Calculated properties

Q: What does r²SCAN give for Mg6NbO8 [Cmme, #67]?
A: The magnetic moment per formula unit is 0.00 μB.

Task: estimate the r²SCAN result for Sc4RuPd3 [P4/mmm, #123].
Answer: magnetic moment 0.00 μB/formula unit

Q: What does AM05+SOC give for FeNi5 [P-6m2, #187] (remark: another spin order may be lower)?
A: The magnetic moment is 5.67 μB/formula unit.

Task: estimate the r²SCAN result for Be2PdS3 [P-4m2].
Answer: net moment 0.00 μB/formula unit

Q: What does r²SCAN give for NaLa12Sn2VO24 [P1, #1] (remark: the magnetic order is undecided)?
A: The magnetic moment is 2.0 μB/formula unit.

Task: estimate the TASK result for CoNi3Pd2 [P3m1, #156] (remark: another spin order may be lower).
Answer: total magnetic moment 4.63 μB per formula unit

Task: estimate the r²SCAN result for Tl3AgMn2Se6 [C2/m, #12].
Answer: total spin moment per formula unit 6.54 μB

Q: What does r²SCAN give for Y2HgO2 [I4/mmm, #139]?
A: The net magnetic moment is 0.00 μB per formula unit.

Q: What does r²SCAN give for Fe2Co2Al7 [C2/m, #12]?
A: The total magnetic moment per formula unit is 5.05 μB.

Task: estimate the r2SCAN+U result for KMoF4 [P4/mmm].
Answer: M_tot per f.u. 0.00 μB

Task: estimate the optB88-vdW result for Zr2MoS6 [C2/m, #12] (remark: another spin order may be lower).
Answer: total magnetic moment per formula unit 1.70 μB

Q: What does r²SCAN give for Li3Ti3Ta5Co8Si8 [Amm2, #38]?
A: The total magnetic moment per formula unit is 0.00 μB.

Task: estimate the GGA-PBE result for C14 WFe2 (remark: doubtful).
Answer: net magnetic moment 1.13 μB/formula unit

Q: What does r²SCAN give for Ti2CH2 [P-3m1]?
A: The net moment per formula unit is 0.00 μB.

Q: What does r²SCAN give for Cu2HgSnTe3S [Cm, #8]?
A: The net magnetic moment is 0.00 μB/formula unit.

Task: estimate the GGA-PBE result for PdCu4 [P42/m].
Answer: total magnetic moment 0.00 μB per formula unit

Task: estimate the r²SCAN result for CaSn2Se4F2 [P-3m1, #164].
Answer: total magnetic moment per formula unit 0.00 μB

Q: What does r2SCAN+D4 give for Y2C electride [R-3m, #166]?
A: The total magnetic moment is 0.29 μB/formula unit.

Task: estimate the r2SCANh result for Cs2HgSiTe4 [I-42m, #121].
Answer: magnetic moment 0.00 μB/formula unit

Task: estimate the r2SCAN+U result for MoO(OH) [Pmn21].
Answer: net magnetic moment 0.00 μB per formula unit

Task: estimate the r2SCAN+rVV10 result for Ca2Sc2O5 [Cmcm, #63].
Answer: total magnetic moment 0.00 μB per formula unit

Task: estimate the r²SCAN result for DyIr6B4 [P6/mmm, #191] (remark: 4f moments left out).
Answer: magnetic moment 0.00 μB/formula unit

Task: estimate the HSE result for Ag2GeBr4 [Cm].
Answer: net moment per formula unit 0.00 μB

Task: estimate the r²SCAN result for MgMn2O4 [I41/amd].
Answer: net magnetic moment 0.00 μB per formula unit